BeCoW (121) (space group Imma) was studied in DFT (r2SCAN), where its surface formation energy equals 3.3 J m-2.
Within DFT (r2SCAN), the (105) surface of Pd3Pt2 (space group I4/mmm) is found to have a surface formation energy of 1.6 J m-2.
Within DFT (r2SCAN), Cu5Pt27 (100) (space group Cmmm) is found to have a surface formation energy of 2.1 J m-2.
Within DFT (r2SCAN), Ta2ThO7 (100) (space group C2/m) is found to have a surface formation energy of 0.9 J m-2.
Within DFT (r2SCAN), RhNbSb (211) (space group F-43m) is found to have a surface formation energy of 1.2 J m-2.
Within DFT (r2SCAN), Au2Na (100) (space group Fd-3m) (outermost layer a half layer of Na, subsurface 2 Au) is found to have a surface formation energy of 0.8 J m-2.
Zn2Ti3N (001) (space group P4_132) (10.1 Å film) was studied in vdW-DF3-opt2 (remark: doubtful: it includes the strain energy of another functional's geometry), where its surface formation energy equals 2.4 J m-2.
Within r2SCAN+rVV10, CoRb2Se2 (130) (space group Ibam) is found to have a surface formation energy of 0.3 J m-2.
InZnAgPd (110) (space group F-43m) (9.0 Å film) was studied in DFT (PBEsol), where its surface formation energy equals 0.9 J m-2.
The (210) surface of PtSbS (space group P213) (ending in S over S and 2 Pt) was studied in DFT (r2SCAN), where its surface formation energy equals 0.6 J m-2.
Within DFT (r2SCAN), alpha-Zr5Si4 (100) is found to have a surface formation energy of 2.0 J m-2.
Within DFT (r2SCAN), the (10-2) surface of Ca2CuTaO6 (space group P21/c) is found to have a surface formation energy of 1.4 J m-2.
Within DFT (r2SCAN), thallium metaphosphate (001) (space group P-42_1c) is found to have a surface formation energy of 0.1 J m-2.
Within DFT (r2SCAN), MoZrGe (101) (space group Pnma) is found to have a surface formation energy of 2.1 J m-2.
AgMgSr6 (100) (space group I4/mmm) (8.6 Å film) was studied in hybrid DFT (HSE06) (remark: doubtful: it includes the strain energy of another functional's geometry), where its surface formation energy equals 0.4 J m-2.
Rh7Tb4Sb6 (211) (space group Im-3m) was studied in DFT (r2SCAN), where its surface formation energy equals 1.2 J m-2.